Simulation summary

compound	symmetry	method	remark	result
N$_4$Nb$_2$RuTa	Pmm2	r²SCAN+SOC	-	unit cell volume 85.11 Å³; number of formula units Z 1; volume per atom 10.64 Å³
Zr3TiN	Pm-3m	WC	-	conventional cell volume (Z = 1) 88.77 Å³
MnCo2Ir2ZnGa2	P4mm	HISS	doubtful	cell volume V (8 atoms) 109.9 Å³
Mn₂ZnH	I-4m2	r²SCAN	-	volume of the conventional unit cell 91.04 Å³; number of formula units Z 2
Hg3Te2I2	R32	rev-vdW-DF2	-	unit cell volume (hexagonal axes, Z = 3) 775.3 Å³
Al$_2$BeN$_4$Si	I-4	HSE06	-	volume of the unit cell 149.0 Å³; number of atoms in the cell 16
Hf$_2$N$_6$TaTi$_3$	Cm	r²SCAN	-	volume of the conventional unit cell (Z = 2) 251.0 Å³
Al$_2$NiRh	Fm-3m	r²SCAN	-	unit cell volume 201.7 Å³; number of formula units Z 4
AgSnSr	P-6m2	PBEsol	-	unit cell volume (3 atoms) 79.86 Å³; volume per atom 26.62 Å³
ordered Ti$_{0.5}$Hf$_{0.5}$Si$_2$	F222	PBE	-	unit cell volume (24 atoms) 366.9 Å³
GeIn$_2$MgN$_4$	I-4	PET-OMAD-S (machine-learned potential)	-	conventional cell volume (Z = 2) 216.4 Å³
V$_8$Zn	I4/mmm	r²SCAN	-	conventional cell volume 242.6 Å³; number of atoms in the cell 18
Bi$_2$InS$_6$Sb	R3m	PBE+D3(BJ)	-	unit-cell volume (hexagonal axes, Z = 3) 723.7 Å³
fergusonite LuNbO$_4$	C2/c	PBEsol	-	unit-cell volume (Z = 4) 280.6 Å³; volume per atom 11.69 Å³
La$_2$O$_7$Si$_2$	C2/m	HSE06	-	volume of the unit cell (22 atoms) 323.1 Å³
AgInTe$_2$	C2	r²SCAN+D3(BJ)-ATM	-	unit cell volume 268.5 Å³; number of atoms in the cell 8; volume per atom 33.56 Å³
Ca$_2$Li$_3$	Fdd2	r²SCAN	-	volume of the unit cell 1201 Å³; number of formula units Z 8; volume per atom 30.02 Å³
AgNa$_2$O$_4$P	I-42m	r²SCAN	-	unit-cell volume (16 atoms) 216.5 Å³
N$_6$Ti$_5$Zn	C2/m	r²SCAN	-	unit-cell volume (Z = 2) 229.0 Å³
Ag2Au5	C2/c	r²SCAN	-	volume of the conventional unit cell 489.7 Å³; number of atoms in the cell 28
Ti6O	P-31c	PBE	-	unit cell volume (14 atoms) 215.0 Å³
LuScCCl2	P2/m	optB88-vdW	-	unit cell volume (Z = 2) 189.9 Å³
HfMn$_2$Sb$_2$	I4/mmm	PBEsol	-	volume of the unit cell 187.5 Å³; number of atoms in the cell 10
MnTe$_3$TlZr	Cmcm	r²SCAN+rVV10	-	unit cell volume (24 atoms) 692.4 Å³; volume per atom 28.85 Å³